Simulation summary

1. nickel monoboride (space group Pnma, orthorhombic): PBEsol volume of the unit cell (Z = 4) 62.97 Å³
2. In2ScTe4 (space group Imma, orthorhombic): SevenNet-l3i5 (machine-learned potential) volume of the unit cell (28 atoms) 972.1 Å³, volume per atom 34.72 Å³
3. Al2Ga2N3Sb (space group Cmm2, orthorhombic): PBEsol volume of the unit cell 232.1 Å³, number of atoms in the cell 16
4. C4Ta3Ti2V (space group C2, monoclinic): r2SCAN+SOC volume of the unit cell (Z = 2) 246.6 Å³
5. B2Nb2Ta (space group P4/mbm, tetragonal): r²SCAN volume of the unit cell 126.7 Å³, number of atoms in the cell 10
6. Al3Pd2Ru (space group P4/mmm, tetragonal): HISS volume of the unit cell 82.01 Å³, number of formula units Z 1, volume per atom 13.67 Å³
7. B2 AuLu (space group Pm-3m, cubic): r²SCAN volume of the unit cell (Z = 1) 43.00 Å³
8. Sc3GaC (space group Pm-3m): r2SCAN+rVV10 volume of the unit cell (Z = 1) 88.50 Å³
9. NZnZr2 (space group R-3m, rhombohedral): PET-MAD-S 1.6 (machine-learned potential) volume of the unit cell (hexagonal axes, 12 atoms) 193.1 Å³
10. CoS6TiW2 (space group P63, hexagonal): r2SCAN+rVV10 volume of the unit cell (20 atoms) 326.8 Å³, volume per atom 16.34 Å³
11. lithium carbonate (space group P63/mcm, hexagonal): HSE06 volume of the unit cell (12 atoms) 97.07 Å³
12. Al2MgMnNi4 (space group I4/mmm, tetragonal): r²SCAN volume of the unit cell (Z = 2) 196.0 Å³, volume per atom 12.25 Å³